Calculated properties

Task: estimate the PET-OMat corrected by r2SCAN, by classical dynamics result for ThCeBa2O6 in #14 (element: O, temperature: 1200, vacancies: 2).
Answer: log₁₀ D*(O) (value or upper bound, 1200 K, 2% O vacancies, MD with a DFT-corrected MLIP) -6.31 cm²/s, log O-ion conductivity (or upper bound) at 1200 K with 2% O vacancies -0.83 log₁₀ of S/cm and Arrhenius barrier E_act for O diffusion at a vacancy fraction of 2% on O sites, by MD with a DFT-corrected force field 0.38 eV

Task: estimate the r²SCAN result for Ga2ZnCu4Mg in #123.
Answer: electric field gradient Vzz at Mg -0.24 ×10²¹ V/m², EFG asymmetry parameter η at the Mg site 0.00, abs(CQ) for Mg 1.16 MHz, maximum magnesium nuclear quadrupole resonance (NQR) frequency 0.349 MHz, electric field gradient Vzz at Cu -0.07 ×10²¹ V/m² and EFG asymmetry parameter η at the Cu site 0.56

Q: What does r²SCAN give for orthorhombic PdGe?
A: The root-mean-square displacement of Pd along one axis at 0 K is 0.038 Å and the root-mean-square displacement of Ge along one axis at 0 K is 0.040 Å.

Q: What does r²SCAN give for Pd7La3B2 in #166?
A: The formation energy from the elements is -0.67 eV per atom.

Task: estimate the r²SCAN result for Hf2Pt2AlSb in I-42d.
Answer: compression modulus 151 GPa

Task: estimate the r²SCAN result for SnZnTl2O6 in #73.
Answer: theoretical density 8.63 g/cm³, energy relative to competing phases 48 meV atom⁻¹ and cohesive energy 3.79 eV per atom

Q: What does HISS give for RhNaSe2 in #166?
A: The minimum optical phonon frequency ω_min at the Γ point (imaginary modes negative) is 112.0 cm-1.

Q: What does r²SCAN give for B2 ScRh in Pm-3m?
A: The interband imaginary permittivity ε″ at 3 eV is 5.9 and the interband imaginary permittivity ε″ at 5 eV is 13.

Task: estimate the r²SCAN result for Nb3ScMg4N8 in #166.
Answer: compression modulus 212 GPa

Task: estimate the r2SCAN+SOC result for MgAg2SiSe3S in #8.
Answer: Seebeck coefficient S of the undoped material at 900 K -568 μV K⁻¹

Task: estimate the r2SCAN+rVV10 result for amorphous aluminum hafnium oxynitride (Al0.56Hf0.44O1.405N0.21) (remark: a learned potential made the glass).
Answer: ⟨Z*⟩ of Al 2.90 e, ⟨Z*⟩ of Hf 4.67 e, ⟨Z*⟩ of N -2.67 e and ⟨Z*⟩ of O -2.23 e

Task: estimate the HSE06 result for VCu3Se2S2 in #35.
Answer: computed min. direct gap 2.16 eV and computed E_gap with SO coupling 1.77 eV